AgAu2 (Immm, No. 71) by DFT (r2SCAN) → unit cell volume (6 atoms) 104.6 Å³
Li4IrGa2 (R-3m, No. 166) by DFT (r2SCAN) → cell volume V (hexagonal axes) 307.2 Å³, number of atoms in the cell 21, volume per atom 14.63 Å³